Crystal; Symmetry; Theory; Result
Na2SrNpF8; I-4m2; HSE; calculated direct band gap 4.14 eV
Cd₄Te₂SeS; R3m; HSE; "calculated direct band gap 0.90 eV; calculated energy gap including spin-orbit interaction 0.60 eV"
Rb2GeCl5F; I4mm; HSE; "calculated direct band gap 3.77 eV; calculated energy gap including spin-orbit interaction 3.77 eV"
KTlGeO4; P21/m; r²SCAN; "calculated direct band gap 1.63 eV; calculated energy gap including spin-orbit interaction 1.64 eV"